DFT results

Calculations on monoclinic Cs₂La₂PaSe₆ (C2/m) with r2SCAN+rVV10 yield a volume magnetization μ_0M of 0.028 T. Calculations on tetragonal Ni₃RhAl₄ (P4/mmm) with r²SCAN yield an EFG tensor eigenvalue V_zz for Rh of 3.51 ×10²¹ V/m² and an EFG asymmetry (Rh) of 0.00.